Computed values

Crystal  Symmetry  System  Method  VBM depth below vacuum [eV]
(010)-oriented monoclinic Cs2Li3At5 surface  C2/m, #12  7.2 Å slab  r²SCAN  5.3